| Formula | Space group | System | Functional | Result |
|---|---|---|---|---|
| orthorhombic Mn₂O₃Br | No. 62 | - | r2SCAN+U | net magnetic moment μ 0.00 μ_B/atom |
| Fm3̄m Mg₂Si (111)/F4̄3m VFeSb (110) stack | - | - | r2SCAN+rVV10 | work of separation (WoS) 1.65 J/m^2; shortest interatomic distance across the interface 2.44 Å; interfacial dipole shift -0.95 eV |
| WSSe on PtSTe | - | - | r2SCAN+rVV10 | interfacial binding energy (Eb) 16.0 meV/Å^2; interfacial distance 3.74 Å; dipole-induced potential step at the interface -0.00341 eV |
| trigonal NaInTiF₆ | No. 149 | - | PET-MAD-S 1.6 (machine-learned potential) | bulk modulus K 27 GPa |
| triclinic Co(H₃PO₄)₂(H₂PO₄)₂ | No. 2 | - | r2SCAN+U+rVV10 | paramagnetic Curie–Weiss temperature -2.6 K |
| tetragonal Be₂SiC₂ | No. 137 | (102) surface | DFT-r2SCAN | VBM depth below vacuum 3.80 eV |
| K2NaMnCl6 | I4/m | - | r2SCAN+U+rVV10 | hull distance 18 meV atom⁻¹; calculated density 2.47 g/cm^3 |
| rhombohedral GdEr₄Al₁₅ | No. 166 | - | DFT-r2SCAN | Bader partial charge averaged over Gd sites 1.06 e; Bader partial charge averaged over Er sites 1.18 e; Bader partial charge averaged over Al sites -0.38 e |